Simulation summary

At the HSE06 hybrid DFT level, a native Al interstitial in a-Al–Hf–O (25 at.% Al, 12.5 at.% Hf and 62.5 at.% O) (arithmetic mean over sites) (remark: this method missed its lab check; a learned potential made the glass) shows a vertical level position in the gap measured from E_V, charge change +2 to +3 of 2.01 eV, a vertical charge transition level below the CBM, charge +2 to +3 of 3.77 eV, a vertical level position in the gap measured from E_V, charge change +1 to +2 of 2.10 eV and a vertical charge transition level below the CBM, charge +1 to +2 of 3.63 eV.

At the r2SCAN meta-GGA level, a tetragonal W8Nb(301) slab (#139) shows a work function of 4.75 eV.

According to r2SCAN meta-GGA, BiGa2SbO8 (Cmmm) has an average QTAIM atomic volume of Bi of 12.3 Å³, an average QTAIM atomic volume of Ga of 7.2 Å³, an average QTAIM atomic volume of Sb of 8.9 Å³ and an average QTAIM atomic volume of O of 12.4 Å³.

At the r2SCAN meta-GGA level, trigonal Ag2SrTe2 (#164) shows a calculated smallest valence-to-conduction band gap at the same k-point of 1.389 eV.

According to G0W0 with spin-orbit coupling, In3AsSe3 (Pmm2) has a calculated VBM–CBM gap of 1.22 eV.

At the r2SCAN meta-GGA level, orthorhombic YLaGe2 (#26) shows a d_NN(Ge–Ge) of 2.67 Å, a minimum lanthanum–germanium bond distance d_min of 3.06 Å and a minimum yttrium–germanium bond distance d_min of 3.07 Å.

According to r2SCAN meta-GGA, orthorhombic HfSi2 (hafnium disilicide) (#63) has a volume of 17.0 Å³ per atom.

At the PET-OMAD-S+D3(BJ) (machine-learned potential) level, triclinic As5P3 (#1) (P1 ordered phase, 58% dissimilar pairs) shows an energy difference ΔE with respect to the P1 arrangement having 75% dissimilar-atom pairs of -9.297 meV per atom.

According to SevenNet-0 (machine-learned potential), rhombohedral MgCs4As2 (#166) has a bulk modulus B_0 of 8 GPa.

According to r2SCAN meta-GGA, margarosanite (PbCa2Si3O9) has a F_vib including zero-point energy at 50 K of 82 meV per atom, a F_vib including zero-point energy at 100 K of 80 meV per atom, a F_vib including zero-point energy at 200 K of 72 meV per atom, a F_vib including zero-point energy at 298 K of 56 meV per atom, a F_vib including zero-point energy at 600 K of -24 meV per atom and a F_vib including zero-point energy at 1000 K of -184 meV per atom.

At the r²SCAN+rVV10 level, amorphous Si62N38 at 2.332 g/cm³ (remark: a learned potential made the glass; this method failed its lab check; its conductivities tend to be low) shows a vibrational thermal conductivity at 100 K in the Allen–Feldman model of 0.406 W/m·K, a vibrational thermal conductivity at 150 K in the Allen–Feldman model of 0.594 W/m·K, a vibrational thermal conductivity at 200 K in the Allen–Feldman model of 0.720 W/m·K, a vibrational thermal conductivity at 250 K in the Allen–Feldman model of 0.804 W/m·K, a vibrational thermal conductivity at 400 K in the Allen–Feldman model of 0.934 W/m·K and a vibrational thermal conductivity at 500 K in the Allen–Feldman model of 0.973 W/m·K.

At the HSEsol level, a N-on-O substitution in cubic Rh3CaO4 (#223) (1-in-16 replacement) shows a D(E) averaged from about 0.4 eV below to about 0.4 eV above E_F of 0.369 states/eV per atom.

According to DFT (PBEsol), trigonal Al3ScBa2O8 (#143) has a lowest zone-center optical phonon frequency (negative if imaginary) of -65.53 cm^-1.

At the DFT (PBEsol) level, orthorhombic Cu2LiKBr4 (#23) shows a low-frequency dielectric constant of 8.3.

According to r2SCAN meta-GGA, HgZnO2 (Pna21) has a specific isochoric heat capacity c_v at T = 298 K of 0.278 J/g·K.

According to r²SCAN with HSE06 band edges, rhombohedral PtMgSr3O6 (#167) (remark: only lower bounds) has a p-type doping limit above the VBM of -0.27 eV and an n-type Fermi-level limit below the conduction band edge of 1.86 eV.